Calculated properties

| compound | symmetry | theory | result |
|---|---|---|---|
| Tm3GaO6 | Cmc21 | r²SCAN | unit cell volume (Z = 4) 503.2 Å³ |
| AgInSe2 | Pmn21 | PET-OMat-S (machine-learned potential) | unit cell volume (Z = 2) 234.7 Å³ |
| CsCuHfS3 | Cmcm | GGA-PBE | volume of the unit cell (24 atoms) 581.5 Å³ |
| K3S4Ta | Pnma | r²SCANh | cell volume (Z = 4) 946.2 Å³; volume per atom 29.57 Å³ |
| Na2ScSe4Ti | P2/m | SevenNet-0 (machine-learned potential) | cell volume 179.6 Å³; number of formula units Z 1 |
| AgLaO2 | R-3m | PBE+SOC | unit cell volume (hexagonal axes) 236.8 Å³; number of atoms in the cell 12 |
| BrClCu4Te2 | I-42m | r²SCAN | cell volume (16 atoms) 368.8 Å³ |
| montroydite (HgO) | Pnma | r²SCAN+D3(BJ) | volume of the unit cell 129.8 Å³; number of atoms in the cell 8 |